Simulation summary

compound; space group; system; method; remark; substitution energy [eV]
Ag2S3SnTeZn; #1; Se at the S position (site 2 of 2), 1 in 15; GGA-PBEsol; -; 0.15
beta-MoSi2; #180; Pt at the Si position, 1 in 18; MACE-MPA-0 (machine-learned potential); -; 0.80
NbW6Mo; Cmmm; Cr substituting for W (site 2 of 3), 1 in 24; PET-OMat-S (machine-learned potential); -; 0.41
FePt2W; #123; Mo at the W position, 1 in 8; MACE-MPA-0 (machine-learned potential); -; -0.25
Au2Bi3Cu4Sn3; #156; Ag at the Au position (next to 6 Bi and 2 Cu), 1 in 6; HSE06; doubtful: it includes the strain energy of another functional's geometry; 0.30
ordered Cd0.5Zn0.5O; #8; Ga at the Cd position (site 4 of 4), 1 in 8; PET-OMAD-S (machine-learned potential); -; -1.97
Cu2ZnGeTe4; I-42m; Ir substituting for Zn, 1 in 5; LDA; doubtful: it includes the strain energy of another functional's geometry; 2.20
ordered CdSe0.5Te0.5; #156; Zn at the Cd position (next to 1 Se and 3 Te), 1 in 16; MACE-MPA-0+D3(BJ) (machine-learned potential); -; -0.13
Sc2RhGa8; Cmmm; Ta substituting for Sc, 1 in 6; LDA; doubtful: it includes the strain energy of another functional's geometry; 2.07
HfS2Te2V; #10; As at the Te position, 1 in 8; r2SCAN+D3(BJ); -; 1.00
C2TaV; #143; Nb at the Ta position (site 3 of 3), 1 in 9; TM; doubtful: it includes the strain energy of another functional's geometry; 0.09
BiNO5Sr; #1; Sb at the Bi position, 1 in 4; MACE-MPA-0+D3(BJ) (machine-learned potential); -; -0.36
CuMgSb; #62; Bi at the Sb position, 1 in 16; r²SCAN; -; 0.61
NTi2Zr; #65; Nb at the Ti position, 1 in 18; r²SCAN; -; 0.40
Hg2SeTe4Zn3; #8; Sb at the Te position (site 3 of 4), 1 in 12; mBEEF; doubtful: it includes the strain energy of another functional's geometry; 1.33
Al5Rh2; #194; Ge at the Al position (next to 6 Al and 6 Rh), 1 in 20; optB88-vdW; doubtful: it includes the strain energy of another functional's geometry; 1.78